Task: estimate the SevenNet-l3i5 (machine-learned potential) result for Nb₃Se in Pm3̄n.
Answer: cell volume V (Z = 2) 137.0 Å³

Task: estimate the r2SCAN+rVV10 result for Pb2I3Br in P3m1.
Answer: unit cell volume 242.7 Å³ and number of formula units Z 1